KLiNd2Mo4O16 (C2/c) was studied in r2SCAN, where its quadrupole coupling size (Li) equals 0.145 MHz and its highest NQR line (Li) equals 0.074 MHz. Hf3Ir5B2 (P4/mbm) was studied in r2SCAN, where its shear modulus equals 140 GPa, its Young's modulus equals 358 GPa, its Poisson ratio equals 0.28, its density equals 17.5 g/cm³, its hydrostatic bulk modulus equals 272 GPa and its universal anisotropy index equals 0.05. TaIrCu4 (F-43m) was studied in PBEsol, where its lowest optical phonon at the zone centre (negative if imaginary) equals 96.55 cm⁻¹. Within r2SCAN, the complex formed by an O-site vacancy and La substituting for Hf (VO–LaHf) in ferroelectric orthorhombic HfO2 is found to have a binding energy (positive if they attract) (La_Hf(0) + v_O(+2) → La_Hf–v_O(+2)) of 1.02 eV, a binding energy (positive if they attract) (La_Hf(-1) + v_O(+2) → La_Hf–v_O(+1)) of 1.37 eV, a binding energy (positive if they attract) (La_Hf(-1) + v_O(+1) → La_Hf–v_O(0)) of 1.16 eV, a binding energy (positive if they attract) (La_Hf(-1) + v_O(0) → La_Hf–v_O(-1)) of 0.40 eV and a binding energy (positive if they attract) (La_Hf(-1) + v_O(-2) → La_Hf–v_O(-3)) of 0.46 eV. Within r2SCAN, LuCo6Ge6 (P6/mmm) is found to have a reflectance (450 nm) of 48 %, a reflectance (550 nm) of 46 %, a reflectance (633 nm) of 44 % and a reflectance (650 nm) of 44 %. Within r2SCANh, CrKr2F10 (R-3m) is found to have a theoretical least direct gap of 1.96 eV, a theoretical band gap with spin-orbit coupling of 1.88 eV, a density of 2.81 g/cm³ and an energy above competing phases of 30 meV/atom. monoclinic titanium trisulfide (001) grown on monoclinic scandium niobate (010) was studied in r2SCAN+rVV10, where its work of separation equals 0.34 J/m², its shortest distance across equals 3.00 Å and its interface dipole equals -0.33 eV. Within PBEsol+DMFT, Ba2Rh2Zn (R-3m) (biaxially strained by -1.6% in the (0001) plane) is found to have a largest lasting moment of a d shell in the paramagnet of 0.072 μB, a largest instantaneous moment of a d shell of 1.055 μB and a mass enhancement of the quasiparticles of 1.084.